DFT results

Within r²SCAN+U, at the ground state's structure, Al2Y2La2SrSiO12 (space group #142) is found to have an estimated depth of the Ce³⁺ 5d level below the conduction band edge of 0.24 eV.
Within PBEsol, at the ground state's structure, Lu2Ca2Si2O9 (space group #14) (site: Lu) is found to have an estimated depth of the Ce³⁺ 5d level below the conduction band edge of 0.01 eV.
NaBa4Y3H6O6 (space group P21/c) was studied in r²SCAN+U, at the ground state's structure, where its estimated depth of the Ce³⁺ 5d level below the conduction band edge equals 1.11 eV.
Within r²SCAN+U, at the ground state's structure, GdNaGeO4 (space group #62) is found to have an estimated depth of the Ce³⁺ 5d level below the conduction band edge of -0.22 eV.
double perovskite SnMgLa2O6 was studied in r²SCAN+U, at the ground state's structure, where its estimated depth of the Ce³⁺ 5d level below the conduction band edge equals 0.06 eV.
Within r²SCAN+U, at the ground state's structure, Ba2Sr3Ca(BO3)4 (space group P2/m) is found to have an estimated depth of the Ce³⁺ 5d level below the conduction band edge of 0.58 eV.
Within r²SCAN+U, at the ground state's structure, SnLa2CaO6 (space group #148) is found to have an estimated depth of the Ce³⁺ 5d level below the conduction band edge of 0.35 eV.
Within PBEsol, at the ground state's structure, Gd3Al5O12 (space group Ia-3d) is found to have an estimated depth of the Ce³⁺ 5d level below the conduction band edge of 0.57 eV.